Calculated properties

We ran MS-B86bl on Li2SiTe3 in Imm2, no. 44 and found that its unit cell volume is 366.3 Å³, its number of formula units Z is 2 and its volume per atom is 30.52 Å³.

We ran r2SCAN+U on NpFe2Na2O6 in Cm, no. 8 and found that its cell volume V (Z = 2) is 284.7 Å³.